Formula; Symmetry; Case; Functional; Titanium heat of solution [eV]; ΔH_sol(Ti) at saturation [eV]; Change in supercell volume due to one Ti atom [Å3]
Mo₄N₃; Imm2; dilute-limit Ti incorporation; r2SCAN; -2.33; 0.47; -0.6